First-principles data

Formula & Space group & System & Method & Result & measured \\
\hline
intermetallic ZrNi$_{2}$ & Cmcm & - & r2SCAN & absorption of a small sphere in water (400 to 700 nm) 14 μm²/μm³; absorption of a small sphere in water (700 to 1350 nm) 3.9 μm²/μm³ & - \\
HfTi2SnC & P4/mmm & - & r2SCAN & formation energy -0.62 eV/atom & - \\
Sc3IrCu & Cmcm & - & r2SCAN & permittivity at 633 nm (ε1) -2.8; permittivity at 633 nm (ε2) 11 & - \\
C$_{12}$H$_{18}$F$_{4}$O$_{6}$ & P2$_{1}$2$_{1}$2 & - & r2SCAN+rVV10 & electron mass (along a) 2.6 m_e & - \\
intermetallic CoNiAl$_{2}$ & P4/mmm & - & HSE06 & lowest optical phonon at the zone centre (negative if imaginary) 177.3 cm⁻¹ & - \\
Mg2Si2As3P & C2 & - & r2SCAN & rms displacement along one axis (As, 0 K) 4.3 pm; rms displacement along one axis (As, 300 K) 9.2 pm & - \\
Ca$_{3}$Au$_{2}$Zn$_{2}$P$_{4}$ (calcium gold zinc phosphide) & P$\bar{3}$m1 & - & r2SCAN & reflectance (450 nm) 41 %; reflectance (550 nm) 43 %; reflectance (633 nm) 37 %; reflectance (650 nm) 36 % & - \\
Co$_{5}$Si$_{3}$ (cobalt silicide) & P6$_{3}$/mcm & - & r2SCAN & absorption of a small sphere in water (400 to 700 nm) 15 μm²/μm³; absorption of a small sphere in water (700 to 1350 nm) 5.9 μm²/μm³ & - \\
NbSe$_{4}$Te & C2/c & - & r2SCAN+rVV10 & band centre from the Fermi level (filled shells, Se 4p) -3.02 eV & - \\
Mn$_{3}$InC (manganese indium carbide) & Pm$\bar{3}$m & (111) slab, Mn$_{3}$In termination above C and, on the other side, C termination above Mn$_{3}$In & r2SCAN & mean surface energy 1.72 J/m²; mean tensile surface stress averaged over directions 1.0 N/m & - \\
AlNbO$_{4}$ (aluminum niobium oxide) & P2/c & - & HSE06 & volume 10.0 Å³/atom & - \\
AlBa$_{2}$C$_{4}$LiN$_{8}$ & P2$_{1}$2$_{1}$2$_{1}$ & - & r2SCAN & distance to the next valence band 0.00 eV & - \\
CsKPdCl$_{4}$ (cesium potassium palladium chloride) & Pmmm & (001) plane strained biaxially by +1.5% & PBEsol & static dielectric constant 5.4 & - \\
orthorhombic InS (101) with a cubic ZnGa$_{2}$O$_{4}$ (111) overlayer & - & - & r2SCAN+rVV10 with HSE06 band edges & valence offset (film less substrate) -2.21 eV; conduction offset (film less substrate) 0.322 eV & - \\
AlAs (aluminum arsenide) & - & +1.5% (001) biaxial strain, out-of-plane dimension fixed & HSE06 & calculated smallest direct gap 2.578 eV & unstrained AlAs (F-43m): smallest direct gap = 3.1 eV \\
MgZnTiSnO6 & R3 & - & MACE-MPA-0 (machine-learned potential) & elastic constant C44 37.36 GPa; highest zone-centre vibration of the computed cell 654.8 cm⁻¹; Poisson's ratio (Hill average) 0.306; longitudinal speed of sound in a polycrystal 6.106 km/s; transverse speed of sound in a polycrystal 3.227 km/s; elastic Debye temperature 478.0 K & - \\